DFT results

r²SCAN predicts that Eu2(CN2)Br2 in C2/m, no. 12 has a hole effective mass at 2 degrees from the crystallographic a direction of 8.8 mₑ and a mh* (∥ b) of 26 mₑ.
r²SCAN gives TlAg2(CO3)2 in P-1, no. 2 a hole effective mass along the a axis of 0.48 mₑ, an effective hole mass along a direction 16 degrees from the crystallographic b axis of 16 mₑ and a hole effective mass at 12° from the normal to the ab plane of 47 mₑ.
r2SCAN+rVV10 predicts that LaPS4 in I41/acd, no. 142 has a hole eff. mass (ab plane) of 2.7 mₑ and a mh* along c of 8.4 mₑ.
r2SCAN+rVV10 predicts that C12H8F12I2N2 in P-1, no. 2 has a hole effective mass at 9 degrees from the crystallographic a direction of 20 mₑ and a hole mass along an axis tilted 22° from [011] of 47 mₑ.
r2SCAN+U gives SnVO4 in I41md, no. 109 a hole eff. mass (ab plane) of 7.5 mₑ and a mh* along c of 7.3 mₑ.
r2SCAN+rVV10 gives Ca2YbSb2 in P-3m1, no. 164 a hole eff. mass (ab plane) of 12 mₑ and a mh* along c of 14 mₑ.
r²SCAN gives Zr2(PO4)2(SeO4) in Cc, no. 9 a mh* along c of 2.5 mₑ and a mh* (∥ b) of 18 mₑ.
r2SCAN+rVV10 gives FrK2TaTe4 in I-42m, no. 121 a hole eff. mass (ab plane) of 0.94 mₑ and a mh* along c of 0.78 mₑ.